Computed values

Task: estimate the DFT-r2SCAN result for CaHg(SO4)2 (P-3m1).
Answer: electron effective mass for density of states calculations 0.81 m0, conduction-band effective DOS at room temperature 1.8e+19 per cm³, energy difference between the first and second conduction bands 3.84 eV, hole eff. mass 2.6 m0, m*$_{DOS}$,h 8.9 m0 and 300 K effective density of valence-band states N$_{V}$ 6.7e+20 per cm³

Q: What does r2SCAN+rVV10 give for C$_{11}$H$_{15}$N$_{5}$O$_{2}$ (No. 2)?
A: The electron effective mass for density of states calculations is 13 m0, the conduction-band effective DOS at room temperature is 1.2e+21 per cm³, the energy difference between the first and second conduction bands is 0.00 eV, the hole eff. mass is 5.1 m0, the m*$_{DOS}$,h is 5.4 m0 and the 300 K effective density of valence-band states N$_{V}$ is 3.2e+20 per cm³.

Q: What does DFT-r2SCAN give for SrHf(AsO$_{4}$)$_{2}$ (No. 12)?
A: The electron effective mass for density of states calculations is 1.5 m0, the conduction-band effective DOS at room temperature is 4.8e+19 per cm³, the energy difference between the first and second conduction bands is 0.80 eV, the hole eff. mass is 4.8 m0, the m*$_{DOS}$,h is 7.4 m0 and the 300 K effective density of valence-band states N$_{V}$ is 5.1e+20 per cm³.

Q: What does DFT-r2SCAN give for CsLu2F8 (Cmmm)?
A: The electron effective mass for density of states calculations is 14 m0, the conduction-band effective DOS at room temperature is 1.4e+21 per cm³, the hole eff. mass is 8.9 m0, the m*$_{DOS}$,h is 9.3 m0, the 300 K effective density of valence-band states N$_{V}$ is 7.2e+20 per cm³ and the splitting between the top valence band and the next same-spin band is 0.00 eV.

Task: estimate the DFT-r2SCAN result for BiZn2O2(PO4) (Pnma).
Answer: electron effective mass for density of states calculations 2.3 m0, conduction-band effective DOS at room temperature 8.8e+19 per cm³, energy difference between the first and second conduction bands 0.00 eV, hole eff. mass 1.4 m0, m*$_{DOS}$,h 2.1 m0 and 300 K effective density of valence-band states N$_{V}$ 7.4e+19 per cm³

Task: estimate the r2SCAN+U result for FeSe2O5 (C2/c).
Answer: electron effective mass for density of states calculations 5.8 m0, conduction-band effective DOS at room temperature 3.5e+20 per cm³, energy separation to the next conduction band of the same spin 0.00 eV, hole eff. mass 14 m0, m*$_{DOS}$,h 9.0 m0 and 300 K effective density of valence-band states N$_{V}$ 6.8e+20 per cm³

Task: estimate the r2SCAN+rVV10 result for C$_{3}$H$_{5}$N$_{3}$S (No. 14).
Answer: electron effective mass for density of states calculations 6.7 m0, conduction-band effective DOS at room temperature 4.4e+20 per cm³, energy difference between the first and second conduction bands 0.00 eV, hole eff. mass 5.8 m0, m*$_{DOS}$,h 11 m0 and 300 K effective density of valence-band states N$_{V}$ 9e+20 per cm³

Q: What does DFT-r2SCAN give for Ac2BiH3 (C2/m)?
A: The electron effective mass for density of states calculations is 0.78 m0, the conduction-band effective DOS at room temperature is 1.7e+19 per cm³, the energy difference between the first and second conduction bands is 0.83 eV, the hole eff. mass is 0.75 m0, the m*$_{DOS}$,h is 1.2 m0 and the 300 K effective density of valence-band states N$_{V}$ is 3.3e+19 per cm³.

Task: estimate the DFT-r2SCAN result for K2GeSi6O15 (Cc).
Answer: electron effective mass for density of states calculations 0.50 m0, conduction-band effective DOS at room temperature 8.7e+18 per cm³, energy difference between the first and second conduction bands 0.65 eV, hole eff. mass 11 m0, m*$_{DOS}$,h 10 m0 and 300 K effective density of valence-band states N$_{V}$ 8.4e+20 per cm³

Task: estimate the DFT-r2SCAN result for BaTeO$_{4}$ (No. 60).
Answer: electron effective mass for density of states calculations 0.60 m0, conduction-band effective DOS at room temperature 1.2e+19 per cm³, energy difference between the first and second conduction bands 0.41 eV, hole eff. mass 2.2 m0, m*$_{DOS}$,h 2.1 m0 and 300 K effective density of valence-band states N$_{V}$ 7.4e+19 per cm³